Computed values

With r2SCAN+rVV10, we obtain for amorphous Si64Ca36 oxynitride with 29% N (remark: a learned potential made the glass) a harmonic specific heat at 100 K of 0.264 J/(g K), a harmonic specific heat at 150 K of 0.415 J/(g K), a harmonic specific heat at 200 K of 0.537 J/(g K), a harmonic specific heat at 250 K of 0.636 J/(g K), a harmonic specific heat at 300 K of 0.717 J/(g K) and a harmonic specific heat at 400 K of 0.834 J/(g K).
Calculations on Cs4AuCuAs2 [C2/m] (+1.5% uniaxial strain along [100]) with r2SCAN+rVV10 yield a strain energy of 0.490 meV atom⁻¹ and a uniaxial stress (tension positive) of 0.302 GPa.
Calculations on Ga2PAs [P3m1] with vdW-DF3-opt1 yield a computed lowest direct band-gap energy E_dir of 0.768 eV. As measured, GaP0.5As0.5 (alloy, F-43m) has a smallest direct gap of 2.04 eV (polycrystal, 1e+17 carriers per cm³, 300 K, electroreflectance).
With r2SCAN, we obtain for thenardite (sodium sulfate) [Fddd, #70] a band gap E_g neglecting spin-orbit coupling (r2SCAN) of 5.94 eV.
With r2SCAN, we obtain for PaNpO₆ [I4/mmm, #139] a V/N of 18.5 Å³ per atom.
Calculations on YNiBC [P4/nmm, #129] with r2SCAN yield a TCR at 300 K of 0.46 % per K, a ρ(77 K) of 1.4 uOhm cm, a resistivity of a 8 nm nanowire along the most favorable of the three axes at 300 K of 43 uOhm cm, a current-weighted MFP at 300 K of 17 nm, a τ_Drude (300 K) of 25 fs and an electronic thermal conductivity from the Wiedemann–Franz law at 300 K of 43 W/mK.
Calculations on an antimony-for-titanium substitution (site 3 of 3) in PbTi₃O₇ [P2₁/m, #11] (1 in 12) with PBEsol (remark: doubtful) yield a total magnetic moment per cell of 0.331 Bohr magnetons and a highest spin moment of any atom of 0.037 Bohr magnetons.
Calculations on LiAgF₄ [Cmc2₁, #36] with HSE06 yield a computed E_g of 3.39 eV.
Calculations on RbLiPuCl₆ [P3̄1c, #163] with r2SCAN+U yield a total magnetic moment per atom of 0.44 μB per atom.
Calculations on Pnma dicalcium germanide (100)/P4₂/mnm tin dioxide (101), coincidence cell 2 with r2SCAN+rVV10 with HSE06 band edges yield a ΔE_v (Ca₂Ge relative to SnO₂) of 4.21 eV and a ΔE_c (Ca₂Ge relative to SnO₂) of 2.05 eV.
Calculations on Sc3PtAl3Ge2 [P-62m] with r2SCAN yield a stiffness coefficient c11 of 188 GPa, a stiffness coefficient c12 of 69.1 GPa, a stiffness coefficient c13 of 74.0 GPa, a stiffness coefficient c33 of 216 GPa and a stiffness coefficient c44 of 95.7 GPa.
With r2SCAN, we obtain for Lu15ScO24 [C2] a mean Bader basin volume V_Bader of Lu of 12.2 Å^3, a mean Bader basin volume V_Bader of Sc of 8.9 Å^3 and a mean Bader basin volume V_Bader of O of 14.9 Å^3.
With r2SCAN, we obtain for MoPd₄Au [Pmmm, #47] a per-atom electron population of the occupied Mo(4d) states of 5.0, a molybdenum 4d band centre (filled states only, Fermi level at zero) of -2.85 eV, a per-atom electron population of the occupied Pd(4d) states of 9.3, a palladium 4d band centre (filled states only, Fermi level at zero) of -3.01 eV, a per-atom electron population of the occupied Au(5d) states of 9.7 and a gold 5d band centre (filled states only, Fermi level at zero) of -4.24 eV.
Calculations on CsSrAcBr₆ [P3̄1c, #163] with r2SCAN+rVV10 yield a barycentre of the filled part of the Br 4p band referenced to the valence band edge E_v of -0.69 eV.
Calculations on TiPSe [Immm, #71] (on the lattice of ZrPSe) with r2SCAN (remark: without LO-TO splitting) yield a maximum zone-center phonon frequency (no LO-TO splitting) of 268 cm⁻¹.
Calculations on a fluorine-for-tellurium substitution in Al₂TeSe₂ [I4₁md, #109] (in the growth that favours it most) with r2SCAN+rVV10 with HSE06 band edges yield a charge-state +1 formation energy (E_F at the VB maximum) of 0.65 eV, a charge-state 0 formation energy (E_F at the VB maximum) of 2.19 eV, a charge-state -1 formation energy (E_F at the VB maximum) of 4.13 eV, a charge-state -2 formation energy (E_F at the VB maximum) of 7.29 eV and a charge-state -3 formation energy (E_F at the VB maximum) of 9.88 eV.
Calculations on Sc₅TeSe₅ [C2/m, #12] with r2SCAN yield an unscreened Drude plasma energy of 3.48 eV, a lowest of the three principal unscreened plasma energies of 2.88 eV, a lowest plasmon excitation energy of 18.04 eV, a solar energy absorption of an opaque layer of 62 %, a visible light transmission (VLT) through a 10 nm film of 79 % and a width of the hyperbolic region of 0.00 eV.
Calculations on a nitrogen-for-oxygen substitution in Rh2O3(II)-type gallium oxide (site 8d at 0.15 0.39 0.4) with r2SCAN with HSE06 band edges (remark: further charges may be stable) yield a number of unpaired electrons in the +3 charge state of 0.00, a number of unpaired electrons in the +2 charge state of 1, a number of unpaired electrons in the +1 charge state of 0.00, a number of unpaired electrons in the 0 charge state of 1 and a number of unpaired electrons in the -1 charge state of 0.00.
With r2SCAN+rVV10 shifted to the HSE06 gap, we obtain for C₃₆H₂₄N₆O₈S₄Zn₂ [P1̄, #2] a refractive index at 589 nm in a direction 49° from the b axis of 1.75, a refractive index for 589 nm light polarised at an angle of 44° to the a-axis of 1.87 and a 589 nm refractive index for polarization 8° off the c-axis of 2.00.
With r2SCAN, we obtain for a (011̄8)-oriented surface of scandium polonide (ScPo) [R3̄m, #166] (remark: perhaps lowered by a distortion) an E_surf of 0.48 J/m2.
With HSE06, we obtain for V3W2 [I4/mmm] a V/N of 14.1 Å³ per atom.
With r2SCAN+rVV10, we obtain for a P6₃/mmc Zr₃Al₃C₅(0001)/Pm3̄m TmIn₃(111) junction an ideal work of separation of 2.21 J/m2, a minimum interfacial distance of 3.04 Å and a Φ(Zr₃Al₃C₅) − Φ(TmIn₃) of -0.52 eV.
Calculations on Rb₂Li₂ThO₄ [C2/m, #12] with r2SCAN0 yield a computed lowest direct band-gap energy E_dir of 5.310 eV.
With r2SCAN, we obtain for Cu4GaAl [C2/m] a stiffness coefficient c11 of 219 GPa, a stiffness coefficient c12 of 136 GPa, a stiffness coefficient c13 of 85.0 GPa, a stiffness coefficient c22 of 151 GPa, a stiffness coefficient c23 of 143 GPa and a stiffness coefficient c33 of 200 GPa.